Simulation summary

According to PBEsol, Y3Sc2Ga3O12 (space group Ia-3d) has a unit cell volume of 1923 Å³ and a number of formula units Z of 8.
According to PBE+U, LuSbV2O8 (space group I-4m2) has a unit cell volume of 324.5 Å³ and a number of formula units Z of 2.